Calculated properties

Formula	Space group	Method	Energy above the ground-state hull [meV atom⁻¹]	Cohesive energy per atom [eV/atom]	Fermi-level density of states [per eV per atom]	γ_bare [mJ/(mol K²)]	Crystallographic density Dx [g/cm3]
GaAgSr2	P4/mmm	r²SCAN	92	2.63	0.70	6.60	4.97
Pd12NbTi3	P4/mmm	r²SCAN	42	4.92	0.59	22.2	10.53
CoMg2LaBa	P4/mmm	r²SCAN	87	2.83	0.55	6.50	4.42
Co3Y2Ge	R-3m	r²SCAN	166	4.67	0.68	9.60	7.13